Simulation summary

We ran r²SCAN+rVV10 on AlSiS3 (space group R-3) and found that its volume of the unit cell (hexagonal axes, Z = 6) is 576.9 Å³.
We ran r2SCAN on Mo1 S4 Zr1 (space group Cmmm) and found that its volume of the unit cell is 252.0 Å³ and its number of formula units Z is 2.
When Ga1 In1 N4 Zn1 Zr1 (space group Pm) is calculated with HSE06, the volume of the unit cell is 108.6 Å³ and the number of formula units Z is 1.
We ran PBEsol on As1 Ba1 Br1 Sr1 (space group R3m) and found that its volume of the unit cell (hexagonal axes, Z = 3) is 413.9 Å³ and its volume per atom is 34.49 Å³.
When ordered InSb0.5As0.5 (space group P3m1) is calculated with AM05, the volume of the unit cell is 126.6 Å³ and the number of atoms in the cell is 4.
We ran r²SCAN+U on Na2BaMn(PO4)2 (space group P-3m1) and found that its volume of the unit cell is 178.9 Å³ and its number of formula units Z is 1.
When Co3 Fe1 Ni6 Pt4 (space group Pm) is calculated with PBEsol, the volume of the unit cell is 170.0 Å³ and the number of atoms in the cell is 14.
When Cd1 Pd5 Zn2 (space group P4/mmm) is calculated with r2SCAN, the volume of the unit cell (Z = 2) is 241.2 Å³ and the volume per atom is 15.08 Å³.
When Au1 Ru2 Sc3 (space group P4/mmm) is calculated with PBEsol, the volume of the unit cell (Z = 1) is 100.8 Å³.
When Ag1 Al1 Sr2 (space group P2_1/m) is calculated with r²SCAN+D3(BJ)-ATM, the volume of the unit cell (8 atoms) is 258.8 Å³.
When Hg3 O12 Ru4 Sr1 (space group C2/m) is calculated with r2SCAN, the volume of the unit cell is 578.8 Å³ and the number of formula units Z is 2.
We ran optB88-vdW on Cd1 Cu1 (space group Pm-3m) and found that its volume of the unit cell (Z = 1) is 32.41 Å³ and its volume per atom is 16.20 Å³.
We ran r2SCAN on Ga1 Pd4 Ti1 Zn2 (space group P4/mmm) and found that its volume of the unit cell is 115.6 Å³, its number of formula units Z is 1 and its volume per atom is 14.45 Å³.
We ran AM05 on hcp Ru and found that its volume of the unit cell is 26.27 Å³, its number of atoms in the cell is 2 and its volume per atom is 13.13 Å³.
When YNi2Si2 (space group I4/mmm) is calculated with rSCAN, the volume of the unit cell is 147.5 Å³ and the number of formula units Z is 2.
When Eu1 S2 Sr1 (space group P4/mmm) is calculated with SevenNet-0 (machine-learned potential), the volume of the unit cell (Z = 1) is 107.9 Å³.